Computed values

| Compound | Symmetry | Case | Method | Relative contribution of four-phonon processes to the scattering of heat-carrying modes at room temperature, from the Boltzmann transport equation with the PBEsol functional [%] | MFP above which phonons contribute half of κL at room temperature from the Boltzmann transport equation with PBEsol [nm] |
|---|---|---|---|---|---|
| Mg3NiO4 | Pm-3m | temperature: 300 | GGA-PBEsol | 9.2 | 147.9 |